formula & symmetry & theory & bulk modulus [GPa] \\
\hline
Pd2US4 & I41/a & r²SCAN & 98 \\